Calculated properties

Task: estimate the r²SCAN+rVV10 result for Ba<sub>2</sub>GeTe [No. 63].
Answer: net magnetic moment 0.00 μB per formula unit

Task: estimate the DFT (r2SCAN) result for Nb<sub>2</sub>Ge [No. 140].
Answer: total magnetic moment per formula unit 0.00 μB

Q: What does DFT (r2SCAN) give for LaAsO [No. 12]?
A: The net moment is 0.00 μB per formula unit.

Q: What does r²SCAN0 give for Ba<sub>9</sub>Ca<sub>17</sub>SnO<sub>27</sub> [No. 156]?
A: The net moment per formula unit is 0.00 μB.

Task: estimate the r²SCAN+U result for NiCoF<sub>4</sub> [No. 65].
Answer: total magnetic moment 1.00 μB per formula unit

Q: What does hybrid DFT (HSE06) give for Tl<sub>2</sub>PdSe<sub>2</sub> [No. 55]?
A: The magnetic moment is 0.00 μB per formula unit.

Q: What does DFT (r2SCAN) give for tetragonal TaRu?
A: The total spin moment is 0.00 μB per formula unit.

Task: estimate the r²SCAN+U result for MnPtO<sub>3</sub> [No. 148].
Answer: net magnetic moment per formula unit 0.00 μB

Task: estimate the r²SCAN+rVV10 result for pyrite-type IrTe<sub>2</sub>.
Answer: net magnetic moment 0.00 μB per formula unit

Q: What does DFT (r2SCAN) give for AuPO<sub>3</sub> [No. 52]?
A: The total magnetic moment is 0.00 μB per formula unit.

Task: estimate the hybrid DFT (HSE06) result for Ba<sub>3</sub>SnO<sub>5</sub> [No. 140].
Answer: total magnetic moment per formula unit 0.00 μB

Q: What does r²SCAN+rVV10 give for Li<sub>2</sub>Cr<sub>2</sub>O<sub>7</sub> [No. 12]?
A: The total spin moment is 0.00 μB per formula unit.

Task: estimate the DFT-LDA result for α-TiCl<sub>3</sub> [No. 148].
Answer: magnetic moment 1.00 μB/formula unit

Q: What does r²SCANh give for PbAlO(BO<sub>3</sub>) [No. 62]?
A: The total magnetic moment per formula unit is 0.00 μB.

Task: estimate the DFT (r2SCAN) result for BaHg<sub>2</sub>(AsO<sub>4</sub>)<sub>2</sub> [No. 12].
Answer: net magnetic moment per formula unit 0.00 μB

Q: What does DFT (r2SCAN) give for Li<sub>3</sub>OsO<sub>4</sub> [No. 13]?
A: The total spin moment per formula unit is 3.00 μB.